First-principles data

We ran PBEsol+DMFT on a neutral Ba-on-Y antisite in BaYMn4P4 (space group P4/mmm) (40-atom cell) and found that its largest persistent d-electron local moment in the paramagnet is 1.754 Bohr magnetons and its largest instantaneous d-shell moment m_inst is 2.515 Bohr magnetons.
When chromium arsenide (CrAs2) (space group P6_3/mmc) is calculated with PBEsol+DMFT, the largest persistent d-electron local moment in the paramagnet is 0.292 Bohr magnetons, the largest instantaneous d-shell moment m_inst is 2.053 Bohr magnetons and the quasi-particle mass in units of the bare band mass is 1.473.
When Ni2ZnLi3Na3O6 (space group P31m) is calculated with PBEsol+DMFT, the largest persistent d-electron local moment in the paramagnet is 1.891 Bohr magnetons and the largest instantaneous d-shell moment m_inst is 1.922 Bohr magnetons.
When MnPtSe4 (space group C2/m) is calculated with PBEsol+DMFT (remark: not the ground state), the largest persistent d-electron local moment in the paramagnet is 3.494 Bohr magnetons and the largest instantaneous d-shell moment m_inst is 3.693 Bohr magnetons.